First-principles data

PBE run on Zr2N2Te (#139), compare: structure finished: Eg (PBE) = 0.00 eV